DFT results

WMoSSe3 [Pm], sheet, 1 layer by r2SCAN+D3(BJ) (remark: doubtful) → surface ionization potential 5.71 eV